{"formula": "La2CoAlO6", "sg": "R-3", "xc": "DFT-PBEsol", "harmonic mean of the directional hole effective masses [m0]": 3.200, "Hill-averaged shear modulus GH [GPa]": 59.91, "Young's modulus E in the Hill approximation [GPa]": 163.3, "elastic stiffness constant C11 [GPa]": 277.6, "elastic stiffness constant C12 [GPa]": 177.5}
{"formula": "NaTl2AsO4", "sg": "P21/m", "xc": "DFT (r2SCAN)", "energy above the convex hull [meV atom⁻¹]": 19, "cohesive energy per atom [eV per atom]": 3.83, "mass per unit volume [g cm⁻³]": 6.82, "formation energy with SOC [eV per atom]": -1.352}
{"formula": "CaGa2Se2S2", "sg": "Cccm", "case": "temperature: 300 K", "xc": "DFT (r2SCAN)", "grain-interior phonon thermal conductivity parallel to a at 100 nm grain size [W/m·K]": 2.2, "single-grain lattice thermal conductivity κl (b axis, 100 nm grain) [W/m·K]": 0.94, "intragrain lattice thermal conductivity along c for a grain size of 100 nm [W/m·K]": 0.74}
{"formula": "Cu(VO)2(PO4)2", "sg": "P21/c", "xc": "hybrid DFT (HSE06)", "largest magnitude of the magnetisation integrated over one Cu-centred atomic sphere [Bohr magnetons]": 0.77, "largest magnitude of the magnetisation integrated over one V-centred atomic sphere [Bohr magnetons]": 0.74}
{"formula": "Y4C2Te", "sg": "P21/m", "xc": "hybrid DFT (HSE06)", "mean density of states in a window of roughly ±0.4 eV centred on EF [states/eV per atom]": 0.395}
{"formula": "copper(I) vanadate (Cu3VO4)", "sg": "I-42m", "xc": "DFT (r2SCAN)", "electron effective mass m* [m0]": 0.61}
{"formula": "GdFe3(BO3)4", "sg": "R32", "xc": "RPBE", "formation energy from the elements [eV per atom]": -1.96}
{"formula": "ML WS2 in contact with Pb(111)", "xc": "r2SCAN+rVV10", "unrelaxed separation energy per unit area [J/m^2]": 0.403, "vertical distance between the monolayer and the surface [Å]": 3.325, "contact work function [eV]": 3.833, "vacuum-level shift ΔE_vac upon sheet adsorption [eV]": 0.433}
{"formula": "AlInN2(010) [Pmc21] [wurtzite (10-10)] on top of Ga2O3(01-12) [R-3c]", "xc": "r2SCAN+rVV10", "work of interfacial separation [J/m^2]": 1.48, "shortest nearest-neighbor distance across the interface [Å]": 1.96, "dipole potential step across the interface [eV]": -0.403}
{"formula": "Zn2AlO2N", "sg": "Cmc21", "case": "aluminum-site vacancy, μi fixed by the host's decomposition phases", "xc": "r2SCAN with HSE06 band edges", "remark": "further charges may be stable", "formation energy at the VBM for charge state +1 [eV]": 4.44, "formation energy at the VBM for charge state 0 [eV]": 6.30, "formation energy at the VBM for charge state -1 [eV]": 8.01, "formation energy at the VBM for charge state -2 [eV]": 11.04, "formation energy at the VBM for charge state -3 [eV]": 14.76}
{"formula": "ML ZrSe3 in contact with Pt(111)", "xc": "r2SCAN+rVV10", "remark": "the sheet didn't stay whole", "unrelaxed separation energy per unit area [J/m^2]": 1.78, "vertical distance between the monolayer and the surface [Å]": 2.42, "contact work function [eV]": 5.80, "vacuum-level shift ΔE_vac upon sheet adsorption [eV]": -0.826}
{"formula": "Hf2Ta2S5Se3", "sg": "P3m1", "xc": "DFT (LDA)", "remark": "doubtful: it includes the strain energy of another functional's geometry", "formation energy from the elements [eV per atom]": -1.27}
{"formula": "Rb2ThCl4F2", "sg": "C2/m", "xc": "r2SCAN + spin-orbit coupling", "r²SCAN bandgap including SOC [eV]": 5.50}
{"formula": "AgMg2InTe4", "sg": "I-42m", "xc": "hybrid DFT (HSE06)", "calculated smallest direct band-gap energy Eg,dir [eV]": 2.06}
{"formula": "MnSbO4", "sg": "Cmmm", "xc": "r2SCAN+U", "energy above the convex hull [meV atom⁻¹]": 0.0, "mass per unit volume [g cm⁻³]": 5.85, "formation energy with SOC [eV per atom]": -1.823}
{"formula": "Pt2Al3", "sg": "P-3m1", "xc": "DFT (r2SCAN)", "mean Pt on-site force constant [N/m]": 172, "mean Al on-site force constant [N/m]": 131}
{"formula": "Ca8La8Mn7Fe8SiO48", "sg": "P1", "xc": "r2SCAN+U", "max. atomic moment [Bohr magnetons]": 3.92, "magnetization [T]": 0.79, "min(E_non-FM) − EFM [meV per magnetic atom]": 6}
{"formula": "Zr2ZnIn(100)", "sg": "I4/mmm", "case": "d_slab = 8.7 Å", "xc": "DFT (r2SCAN)", "mean density of states in a window of roughly ±0.2 eV centred on EF [states/eV per atom]": 0.895}
{"formula": "GaAlSb2", "sg": "P-4m2", "case": "Gd on Ga's site, in the growth that favours it most", "xc": "r2SCAN+rVV10 with HSE06 band edges", "formation energy at the VBM for charge state +2 [eV]": 2.77, "formation energy at the VBM for charge state +1 [eV]": 2.46, "formation energy at the VBM for charge state 0 [eV]": 2.23}
{"formula": "full-Heusler Ba2AuSb", "xc": "DFT-PBEsol", "volume per atom [Å³ per atom]": 33.6}
{"formula": "Ba2Ca2BiAsO", "sg": "I4mm", "case": "electrons in the conduction band", "xc": "HSE06 + spin-orbit coupling", "thermopower at room temperature for a doping level of 1e+18 cm⁻³ [μV K⁻¹]": -317, "thermopower at room temperature for a doping level of 1e+19 cm⁻³ [μV K⁻¹]": -142, "thermopower at room temperature for a doping level of 1e+20 cm⁻³ [μV K⁻¹]": -45}
{"formula": "BiCd2SbO6", "sg": "R3", "xc": "DFT (r2SCAN)", "square root of the c-axis mean-square displacement (MSD) of O at 298 K [Å]": 0.105, "rms displacement of O perpendicular to c at 298 K [Å]": 0.089}
{"formula": "Cu(111) [Fm-3m] on top of HfZrO4(110) [P-1] [baddeleyite (110)], fit 4", "xc": "r2SCAN+rVV10", "remark": "this method failed a lab check: work of separation", "work of interfacial separation [J/m^2]": 1.11}
{"formula": "wurtzite gallium nitride", "sg": "P63mc", "case": "manganese interstitial defect", "xc": "hybrid DFT (HSE06)", "remark": "further charges may be stable", "ZPL position for hole capture by a center of charge +1 [eV]": 2.84}
{"formula": "YPtSb(110) [F-43m]/BeTe(110) [F-43m] interface", "xc": "r2SCAN+rVV10 with HSE06 band edges", "valence band discontinuity ΔEv (positive if higher in YPtSb) [eV]": 1.26, "conduction band discontinuity ΔEc (positive if higher in YPtSb) [eV]": -0.476}
{"formula": "CuZn3InS5", "sg": "P1", "case": "substitutional tin impurity at the indium site, position 1a, x/a = 1.0, y/b = 0.6, z/c = 0.2", "xc": "r2SCAN with HSE06 band edges", "ε(+/0) − Ev [eV]": 1.43, "Ec − ε(+/0) [eV]": 0.74, "ε(0/-) − Ev [eV]": 1.52, "Ec − ε(0/-) [eV]": 0.66}
{"formula": "cubic BaSnO3", "sg": "Pm-3m", "case": "at 2 GPa", "xc": "DFT-PBEsol", "remark": "doubtful: two programs disagree under PBEsol", "calculated lowest direct bandgap [eV]": 1.357, "observed": "BaSnO3 (Pm-3m) at ambient pressure: smallest direct gap = 3.5 eV (single crystal, onset of direct absorption, approximate, ellipsometry)"}
{"formula": "Ti4AuZnC2", "sg": "P-6m2", "xc": "PET-OMAD-S (machine-learned potential)", "Hill-averaged shear modulus GH [GPa]": 65.10, "Young's modulus E in the Hill approximation [GPa]": 168.7, "elastic stiffness constant C11 [GPa]": 247.0, "elastic stiffness constant C12 [GPa]": 94.10, "elastic stiffness constant C13 [GPa]": 81.60, "elastic stiffness constant C33 [GPa]": 233.0}
{"formula": "BaCaAl4", "sg": "P-3m1", "xc": "DFT (r2SCAN)", "formation energy from the elements [eV per atom]": -0.26}
{"formula": "V4IBr7", "sg": "P3m1", "xc": "MACE-MPA-0+D3(BJ) (machine-learned potential)", "remark": "not the ground state", "Hill-averaged shear modulus GH [GPa]": 13.79, "Young's modulus E in the Hill approximation [GPa]": 32.17, "max. Γ phonon freq. (computed cell) [cm-1]": 235.5, "mixing energy relative to VI2 and VBr2 in the P-3m1 structure [meV atom⁻¹]": 10.32, "ν (Hill average)": 0.166}
{"formula": "HfSn2SiO8", "sg": "Pmmn", "xc": "DFT (r2SCAN)", "electron effective mass m* [m0]": 0.32}
{"formula": "xenon difluoride (XeF2)", "sg": "I4/mmm", "xc": "r2SCAN+D3(BJ)", "lowest optical-branch frequency at the BZ center (negative for an imaginary mode) [cm-1]": 116.6}